First-principles data

formula  method  remark  interfacial work of separation [J/m²]
VTc(111)/Ca<sub>2</sub>PI(0001) interface  r2SCAN+rVV10  this method failed a lab check: work of separation  0.90